Computed values

compound & space group & method & remark & result \\
\hline
V15Fe & Cmmm & DFT (PBEsol) & - & volume of the unit cell 406.1 Å³; number of atoms in the cell 32 \\
Ga4Al3P4As3 & R3m & PET-OMAD-S (machine-learned potential) & - & volume of the conventional unit cell (hexagonal axes, Z = 3) 894.7 Å³ \\
nickel pyrovanadate (Ni2V2O7) & C2/c & hybrid DFT (HSE06) & not the ground state & unit cell volume 583.8 Å³; number of formula units Z 4 \\
MoAsP & C2/m & DFT-LDA & - & conventional cell volume 183.6 Å³; number of atoms in the cell 12 \\
Ca2LaPd2 & P2_1/m & DFT (r2SCAN) & - & unit cell volume 283.9 Å³; number of formula units Z 2 \\
Nb2VRu6Zn3 & Immm & PET-OMAD-S (machine-learned potential) & - & unit cell volume (Z = 2) 332.2 Å³ \\
Sr2ZrTiO6 & P4/mbm & DFT (PBEsol) & - & volume of the unit cell 254.1 Å³; number of formula units Z 2 \\
Zn16AuSi15O48 & P1 & DFT (r2SCAN) & - & unit cell volume 896.0 Å³; number of atoms in the cell 80 \\
Zr4S5Se2Te & P3m1 & rev-vdW-DF2 & - & unit cell volume 286.6 Å³; number of formula units Z 1 \\
YGe2 & I4_1/amd & WC & - & unit-cell volume 254.6 Å³; number of atoms in the cell 12 \\
BiPd2ZrS6 & P2/m & r²SCAN+rVV10 & - & cell volume V 1706 Å³; number of formula units Z 8 \\
Ca2Ni3CuGaSi & P3m1 & MACE-MPA-0 (machine-learned potential) & - & cell volume V 143.7 Å³; number of formula units Z 1 \\
carbon dioxide (CO2) & P4_2/mnm & PBEsol+D3(BJ) & - & unit cell volume (Z = 2) 87.99 Å³ \\
LaAu2ZnAl & I-4m2 & PBEsol+D3 & - & cell volume V (Z = 2) 200.6 Å³ \\
SrPbSe2 & R-3m & hybrid DFT (HSE06) & - & volume of the unit cell (hexagonal axes, 12 atoms) 363.4 Å³; volume per atom 30.28 Å³ \\
Ru2Al3 & I4/mmm & DFT (r2SCAN) & - & conventional cell volume (Z = 2) 135.4 Å³ \\
aluminum vanadate (AlVO4) & P2/c & BLYP & - & cell volume V (12 atoms) 116.2 Å³ \\
CsVOS2 & C2/m & DFT (PBE) & - & volume of the unit cell 681.8 Å³; number of formula units Z 4 \\
SiB4O8 & Pba2 & DFT (r2SCAN) & - & unit cell volume 210.1 Å³; number of formula units Z 2 \\
Sr3ThN3H & Pm-3m & hybrid DFT (HSE06) & - & unit cell volume (8 atoms) 142.8 Å³ \\
alpha-PdBi2 & - & DFT (PBE) & - & conventional cell volume (12 atoms) 314.0 Å³; volume per atom 26.17 Å³ \\
rocksalt lithium fluoride & - & SCAN & - & volume of the conventional unit cell (8 atoms) 62.72 Å³ \\
BaCu2O2 & I4_1/amd & DFT (PBE) & - & volume of the conventional unit cell (20 atoms) 339.4 Å³; volume per atom 16.97 Å³ \\
Sr2PtH6 & Cmce & DFT (r2SCAN) & - & unit cell volume 435.2 Å³; number of atoms in the cell 36 \\
CaLaZnIn & F-43m & MS-PBEl & - & volume of the conventional unit cell (16 atoms) 452.2 Å³; volume per atom 28.27 Å³ \\
Ni5CdP & P4/mmm & SevenNet-l3i5 (machine-learned potential) & - & cell volume (Z = 1) 87.52 Å³; volume per atom 12.50 Å³ \\
Mg2HgCdSe4 & I-42m & r²SCAN+rVV10 & - & unit cell volume 437.0 Å³; number of formula units Z 2; volume per atom 27.31 Å³ \\
BaMg6Al2 & P4/mmm & DFT (r2SCAN) & - & cell volume V (Z = 1) 226.8 Å³ \\
Cd2SeTe & P-4m2 & Stillinger-Weber (force field) & - & unit cell volume 122.9 Å³; number of formula units Z 1; volume per atom 30.73 Å³ \\
Zn2SnSiP4 & I-4 & PET-OMat-S (machine-learned potential) & - & conventional cell volume 339.2 Å³; number of formula units Z 2 \\
TiMo2Sb & P4_2/mmc & BEEF-vdW & - & unit cell volume (8 atoms) 134.8 Å³ \\
La2AgSn2 & P4/mbm & DFT (r2SCAN) & - & unit cell volume 292.1 Å³; number of atoms in the cell 10; volume per atom 29.21 Å³ \\